DFT results

DFT (r2SCAN) gives MgTaO (space group R-3m) a unit cell volume (hexagonal axes, 36 atoms) of 457.9 Å³.

DFT (r2SCAN) predicts that LaYSbAs (space group R3m, No. 160) has a unit cell volume (hexagonal axes, 12 atoms) of 357.2 Å³ and a volume per atom of 29.77 Å³.

DFT (r2SCAN) predicts that perovskite Ti$_3$AlC has a unit cell volume of 72.36 Å³, a number of formula units Z of 1 and a volume per atom of 14.47 Å³.

vdW-DF2 gives NaAlS$_2$ (space group R$\bar{3}$m, No. 166) a unit cell volume (hexagonal axes, Z = 3) of 273.0 Å³.